Calculated properties

With MACE-MPA-0 (machine-learned potential), we obtain for VWMn4 in P-3m1 (remark: without LO-TO splitting) an ω_max(Γ) of 285 cm-1. Calculations on rhombohedral LiPtF6 (lithium platinum fluoride) in R-3, rhombohedral with r2SCAN yield a V/N of 12.0 Å³ per atom. Calculations on the (102) face of tetragonal BaLa2MnS5 (barium lanthanum manganese sulfide) in I4/mcm, tetragonal (La termination above S) with r2SCAN yield a sphere-integrated magnetisation of the outermost manganese atoms of 3.99 μ_B. With r2SCAN, we obtain for tetragonal YCoNiSi2 (yttrium cobalt nickel silicide) in I-4m2, tetragonal a relative change in magnetic moment per unit volumetric strain, (dM/M)/(dV/V) of 0.98 and a B of 144 GPa. Calculations on BaZn6Ge2 in P4/mmm with r2SCAN yield a number of 4p electrons per germanium atom in filled states of 3.8 and an occupied Ge 4p band center relative to the Fermi level of -2.88 eV. Calculations on rhombohedral Y-Ni-Pd compound Y3Ni8Pd in R3m, rhombohedral with r2SCAN yield a ρ × λ (worst axis) of 20.0 ×10⁻¹⁶ Ω m² and a spin polarization P of the electric current of 8 %. With PET-MAD-S 1.6 (machine-learned potential), we obtain for trigonal MgCd2Zn3O6 (magnesium cadmium zinc oxide) in P3m1, trigonal a G_Hill of 29.73 GPa, a polycrystalline Young's modulus (Hill) of 82.54 GPa, a second-order elastic constant C11 of 161.4 GPa, a second-order elastic constant C12 of 98.77 GPa, a second-order elastic constant C13 of 97.33 GPa and a second-order elastic constant C33 of 203.3 GPa. With r2SCAN, we obtain for ZrMo2O8 in P-3m1 a stiffness coefficient c11 of 101 GPa, a stiffness coefficient c12 of 50.6 GPa, a stiffness coefficient c13 of 16.0 GPa, a stiffness coefficient c33 of 16.1 GPa, a stiffness coefficient c44 of 6.4 GPa and a stiffness coefficient c14 of 5.4 GPa. Calculations on KTiVF6 in C2/c with r2SCAN+U yield an electron DOS mass mde of 45 m0, a conduction band effective density of states Nc at 300 K of 7.5e+21 per cm³, a separation between the lowest conduction band and the next one of the same spin of 0.00 eV, a hole DOS effective mass of 34 m0, a valence band effective density of states Nv at 300 K of 5e+21 per cm³ and a ΔE to next VB (same spin) of 0.00 eV. With r2SCAN, we obtain for hexagonal ZrRu3B2 (zirconium ruthenium boride) in P6/mmm, hexagonal a CIE L* of 77, an a* of -5, a b* value of 1 and a C* of 5. Calculations on a tetragonal CdGeAs2(110)/tetragonal AlInAs2(112) [zincblende (110)] junction, coincidence cell 3 with r2SCAN+rVV10 with dielectric-dependent hybrid r2SCAN band edges (remark: not checked against measurements) yield a valence band offset (CdGeAs2 relative to AlInAs2) of 0.27 eV and a conduction band offset (CdGeAs2 relative to AlInAs2) of -0.86 eV. Calculations on a cubic BaSe(100)/cubic InSb(100) stack with r2SCAN+rVV10 yield a work per unit area to separate the interface into two free surfaces of 0.57 J m-2, a shortest film–substrate distance of 2.77 Å and an interface dipole barrier of -1.39 eV.